m-gallium monotelluride, native gallium interstitial by the study of a defect (r²SCAN+rVV10, against HSE06's band edges) → defect formation energy (DFE) with EF at the center of the band gap, under defect-favoring growth conditions 1.48 eV, interstitial formation energy at mid-gap (elemental reference) 1.48 eV
alpha-gallium mononitride, vanadium-on-gallium substitution by the study of a defect (r²SCAN, against HSE06's band edges) → defect formation energy (DFE) with EF at the center of the band gap, under defect-favoring growth conditions 1.07 eV